Simulation summary

Task: estimate the r²SCAN+U result for Lu2Co(SO4)2(TeO3)2 (P-1).
Answer: bulk over shear modulus 1.59, longitudinal sound speed 3.95 km/s, transverse sound speed 2.31 km/s, mean sound speed 2.56 km/s, Debye temperature 315 K and minimum lattice thermal conductivity 0.81 W/(m K)

Task: estimate the DFT-r2SCAN result for BaMoWO6 (P-31c).
Answer: density of states within about 0.4 eV of the Fermi level 0.267 states/eV per atom, spin polarisation near the Fermi level 99.24 %, largest spin moment on one atom 1.571 μB and energy relative to the P312 order 0.050 meV/atom

Q: What does DFT-HSE06 give for NiAg2In (I4/mmm) (in the AuAg2In lattice) (remark: doubtful; without LO-TO splitting)?
A: The highest zone-center phonon frequency is 149 cm⁻¹.

Task: estimate the DFT-r2SCAN result for Cu5InSi (P4/mmm).
Answer: mean Bader charge (Cu) -0.09 e, mean Bader charge (In) 0.30 e and mean Bader charge (Si) 0.15 e

Task: estimate the DFT-r2SCAN result for Cu6Zn (R-3).
Answer: colour CIELAB (L*) 89, colour CIELAB (a*) 3, colour CIELAB (b*) 9 and colour CIELAB (C*) 10

Task: estimate the DFT-r2SCAN result for Ni9Pt2Cu (P4/mmm).
Answer: shear modulus 95.1 GPa, Young's modulus 249 GPa, Poisson ratio 0.31, density 11.8 g/cm³, hydrostatic bulk modulus 216 GPa and universal anisotropy index 0.64

Q: What does r²SCAN+rVV10 give for P63/mmc Sr(0001) on I4/mmm TiAl3(112)?
A: The work of separation is 1.56 J/m², the shortest distance across is 3.08 Å and the contact potential is -1.41 eV.

Task: estimate the DFT-r2SCAN result for antiperovskite Ca3BiN.
Answer: formation energy -1.22 eV per atom